Calculated properties

RhPSe (P213) by HSE06 => conventional cell volume 193.2 Å³, number of atoms in the cell 12
orthorhombic Ge$_{2}$Hf$_{3}$P (Immm, no. 71) by r2SCAN => cell volume 229.9 Å³, number of formula units Z 2